Computed values

1. C12H16AgBF4N4O2 [P-4]: r2SCAN+rVV10 and r2SCAN frequency of the most intense Raman mode 2330 cm-1, % of total integrated Raman intensity in the dominant peak 17, absolute Raman scattering efficiency of the strongest line 98 ×10⁻⁹ per cm per sr, differential Raman cross section per unit volume summed over all lines 590 ×10⁻⁹ per cm per sr, Tr(ε∞)/3 2.37